Computed values

At the r2SCAN+rVV10 level, C16H16ClNO2S2 (space group Pc) shows a volume of the unit cell (76 atoms) of 742.5 Å³.

At the SG4 level, AgSbTe (space group No. 62) shows a unit-cell volume (12 atoms) of 381.6 Å³ and a volume per atom of 31.80 Å³.

According to PET-OMat-S (machine-learned potential), SiGe (space group R-3m) has a unit cell volume (hexagonal axes) of 263.4 Å³ and a number of formula units Z of 6.

According to PBEsol, AlInYN3 (space group No. 38) has a cell volume V (24 atoms) of 295.5 Å³ and a volume per atom of 12.31 Å³.

According to r2SCAN, Zn2CaSr (space group No. 26) has a unit cell volume of 231.3 Å³ and a number of formula units Z of 2.

According to PBEsol, CrCdKBr6 (space group No. 149) has a volume of the conventional unit cell of 288.7 Å³ and a number of atoms in the cell of 9.

At the r2SCAN level, In2ZnLaCd (space group No. 107) shows a volume of the conventional unit cell of 242.8 Å³, a number of atoms in the cell of 10 and a volume per atom of 24.28 Å³.

According to HSE06, Tl2InBr4Cl (space group I4mm) (remark: doubtful: it relaxed to a cell whose proportions differ from the given one's by over 8%) has a volume of the conventional unit cell (16 atoms) of 650.9 Å³.